Computed values

When Rb4CuHg3F12 [I4/mmm] is calculated with r2SCAN+U, the spin splitting between the valence band edges is 0.10 eV and the CBM offset between the two spin channels is 0.02 eV.

When MgCr2S4 [P-3m1] is calculated with r2SCAN+rVV10, the spin splitting between the valence band edges is 0.99 eV and the CBM offset between the two spin channels is 0.45 eV.

We ran r2SCAN+rVV10 on Rb2CeNp2S6 [C2/m] and found that its spin splitting between the valence band edges is 1.72 eV and its CBM offset between the two spin channels is 0.77 eV.

When Ac6TcO12 [R-3] is calculated with r²SCAN, the spin splitting between the valence band edges is 1.28 eV and the CBM offset between the two spin channels is 0.40 eV.

We ran r2SCAN+rVV10 on K2NpPuS4 [P2/m] and found that its spin splitting between the valence band edges is 2.30 eV and its CBM offset between the two spin channels is 0.86 eV.

We ran r2SCAN+rVV10 on Tl2PaBr6 [P21/c] and found that its spin splitting between the valence band edges is 2.01 eV and its CBM offset between the two spin channels is 0.43 eV.

When Gd3CmZr4O14 [R-3m] is calculated with r²SCAN, the spin splitting between the valence band edges is 0.71 eV and the CBM offset between the two spin channels is 0.04 eV.

We ran r²SCAN on CeP7 [P21/c] and found that its spin splitting between the valence band edges is 0.02 eV and its CBM offset between the two spin channels is 0.03 eV.